Simulation summary

With DFT-r2SCAN, we obtain for AlGaPt2La (P4/nmm, tetragonal) an energy above hull of 6 meV/atom, a cohesive energy of 5.48 eV/atom, a states at Fermi level of 0.85 per eV per atom, an unenhanced Sommerfeld coefficient of 9.95 mJ/(mol K²), a density of 10.68 g/cm³ and a formation energy with spin-orbit coupling of -1.124 eV/atom.

With DFT-r2SCAN, we obtain for Au2Nb (P6/mmm, hexagonal) a vibrational entropy (50 K) of 15.6 J/(mol K), a vibrational entropy (100 K) of 46.2 J/(mol K), a vibrational entropy (200 K) of 90.3 J/(mol K), a vibrational entropy (298 K) of 118.8 J/(mol K), a vibrational entropy (600 K) of 170.1 J/(mol K) and a vibrational entropy (1000 K) of 208.2 J/(mol K).

With DFT-r2SCAN, we obtain for InZn2Ca5 (I4/mcm, tetragonal) an energy above hull of 0.0 meV/atom, a cohesive energy of 2.29 eV/atom, a states at Fermi level of 0.68 per eV per atom, an unenhanced Sommerfeld coefficient of 12.88 mJ/(mol K²) and a density of 3.05 g/cm³.

Calculations on TbIr3B2 (P6/mmm) with r2SCAN, harmonic yield a ratio of the lowest phonon gap's upper edge to its lower (1 if there is no gap) by r2SCAN of 1, a zero-point energy by r2SCAN of 43.7 meV per atom and a vibrational entropy at 298 K by r2SCAN of 189.0 J/(mol K).

With PBEsol+DMFT, we obtain for the (100) surface of CoPt3Ni2 (C2/m) (19.4 Å film) an electronic heat capacity coefficient γ of 93.24 mJ/(mol K²).

With r2SCAN+rVV10, we obtain for AgRb2PS4 (P-1, triclinic) an isochoric heat capacity (50 K) of 78.4 J/(mol K), an isochoric heat capacity (100 K) of 124.0 J/(mol K), an isochoric heat capacity (200 K) of 163.2 J/(mol K), an isochoric heat capacity (298 K) of 180.0 J/(mol K), an isochoric heat capacity (600 K) of 193.6 J/(mol K) and an isochoric heat capacity (1000 K) of 197.6 J/(mol K).

With DFT-r2SCAN, we obtain for Pd2RhBa6 (Pnnm, orthorhombic) an energy above hull of 11 meV/atom, a cohesive energy of 3.24 eV/atom, a states at Fermi level of 0.63 per eV per atom, an unenhanced Sommerfeld coefficient of 13.32 mJ/(mol K²) and a density of 4.77 g/cm³.

Calculations on Zn3Ru (I4/mmm, tetragonal) with DFT-r2SCAN yield an isochoric heat capacity (50 K) of 26.0 J/(mol K), an isochoric heat capacity (100 K) of 64.8 J/(mol K), an isochoric heat capacity (200 K) of 88.8 J/(mol K), an isochoric heat capacity (298 K) of 94.4 J/(mol K), an isochoric heat capacity (600 K) of 98.4 J/(mol K) and an isochoric heat capacity (1000 K) of 99.2 J/(mol K).